Calculated properties

## Ba$_{2}$MgZn [#44]
HSE results
volume of the conventional unit cell: 299.5 Å³
number of formula units Z: 2
volume per atom: 37.44 Å³